r2SCAN run on HoMn6Sn6 (P6/mmm) finished: modulus of rigidity (G) = 50 GPa, Young's modulus = 119 GPa
r2SCAN run on Mn2Pt3Cu (Pmmm) finished: modulus of rigidity (G) = 84.4 GPa, Young's modulus = 221 GPa, Poisson ratio (ν) = 0.31, D_calc = 14.7 g/cm^3, K = 190 GPa, AU = 0.67
r2SCAN run on Zr2FeSi2 (C2/m) finished: modulus of rigidity (G) = 95.6 GPa, Young's modulus = 236 GPa, Poisson ratio (ν) = 0.23, D_calc = 6.00 g/cm^3, K = 146 GPa, AU = 0.43
r2SCAN run on DyPdSn (Pnma) finished: modulus of rigidity (G) = 41.0 GPa, Young's modulus = 109 GPa, Poisson ratio (ν) = 0.32, D_calc = 9.80 g/cm^3, K = 101 GPa, AU = 0.30